Simulation summary

NaHgScCl6 in P-31c, No. 163 by r2SCAN+rVV10 -> formation energy from the elements -1.86 eV per atom
ScPd6Au2 in P42/mnm, No. 136 by DFT (r2SCAN) -> D(EF) with spin-orbit interaction 0.47 per eV per atom
MgTiPt14 in P4/mmm, No. 123 by DFT (r2SCAN) -> average atomic basin volume of magnesium from Bader analysis 4.8 Å3, average atomic basin volume of titanium from Bader analysis 8.6 Å3, average atomic basin volume of platinum from Bader analysis 16.4 Å3
Tl2MnAcCl8 in P-1 by r2SCAN+U+rVV10 shifted to the HSE06 gap -> calculated onset energy in excess of the band gap Eg 0.16 eV, direct absorption onset at α = 10 μm⁻¹ 2.98 eV, direct contribution to the absorption coefficient at 589 nm 2.5 per μm, limiting efficiency of a 0.5-micrometre-thick solar cell based on the direct absorption spectrum 22.3 %
CdSnBiSb in Cm, No. 8 by DFT (PBEsol) -> mean atomic volume 36.1 Å³ per atom
BaSrAs2 in P-62m, electrons by HSE06 with spin–orbit coupling -> maximum S²σ/τ at 300 K 21 ×10¹⁰ W/(m K² s), maximum S²σ/τ at 600 K 50 ×10¹⁰ W/(m K² s), maximum S²σ/τ at 900 K 75 ×10¹⁰ W/(m K² s)
F-43m GaP(110) on Amm2 BaTiO3(100), fit 2 by r2SCAN+rVV10 -> work of separation (WoS) 0.738 J m⁻², shortest nearest-neighbour distance across the interface 1.91 angstrom, interface dipole barrier 1.16 eV
Li2SiTeSe2 in Cmc21, No. 36 by an optimally tuned hybrid (PBE-based, with a spin-orbit correction) -> calculated lowest direct band gap minus fundamental band gap from the optimally tuned hybrid 0.25 eV
Cd2TaPd9 in P4/mmm, No. 123 by DFT (PBEsol) -> mean atomic volume 15.3 Å³ per atom
NbMoMn4InSn(113) in P4/mmm, No. 123 by DFT (r2SCAN) -> surface energy 1.47 J m⁻²
LaY2Zn4Si4 in Immm, No. 71 by DFT (r2SCAN) -> electric field gradient Vzz at La 1.76 ×10²¹ V/m², asymmetry parameter η of the La EFG tensor 0.73, absolute value of the nuclear quadrupole coupling constant of lanthanum 8.79 MHz, highest nuclear quadrupole resonance frequency of lanthanum 1.78 MHz, electric field gradient Vzz at Y -2.29 ×10²¹ V/m², asymmetry parameter η of the Y EFG tensor 0.32
antiperovskite SrPt3P by DFT (r2SCAN) -> average atomic basin volume of strontium from Bader analysis 16.1 Å3, average atomic basin volume of platinum from Bader analysis 20.7 Å3, average atomic basin volume of phosphorus from Bader analysis 13.9 Å3
BH3Se in Pmc21, No. 26 by r2SCAN with spin–orbit coupling -> spin splitting of the valence band 12 meV, VB spin-splitting coefficient α 0.23 eV Å, SOC-induced conduction-band spin splitting 11 meV
Ba8V7O22 in C2/m by r2SCAN+U -> first-order pressure coefficient of the electronic gap 10.9 meV/GPa, calculated hydrostatic deformation potential of the gap (dE_g/dlnV) -1.04 eV, calculated volume deformation potential of the minimum direct band gap -1.10 eV, logarithmic volume derivative of the magnetic moment 0.12, bulk modulus 95.5 GPa
ScMgCu2 in P4/mmm, No. 123 by DFT (r2SCAN) -> L* (CIELAB colour) 81, CIELAB a* -5, b* 15, CIELAB chroma 15
Y2Sc2Sn2O in I4/mmm, No. 139 by DFT (r2SCAN) -> shear modulus G 47.3 GPa, Young's modulus (Y) 120 GPa, Poisson ratio (ν) 0.27, theoretical density 5.58 g/cc, bulk modulus 85.5 GPa, universal anisotropy 0.50